DFT results

ordered Ge0.1875Si0.8125 (space group P1, no. 1), Na_i | DFT-r2SCAN | relaxation volume Ω_rel of an interstitial sodium atom 12.3 Å^3 | ΔM_tot of the cell on adding one Na atom 0.00 Bohr magnetons